Computed values

Task: estimate the r2SCAN+SOC result for orthorhombic TlNa$_{3}$K$_{2}$O$_{4}$ (Pnnm).
Answer: energy separation of the spin-split valence bands 0.00 meV, spin-splitting coefficient α$_{VB}$ 0.00 eV Å, spin-orbit-induced spin splitting in the conduction band 0.00 meV and spin-splitting strength α in the conduction band 0.00 eV Å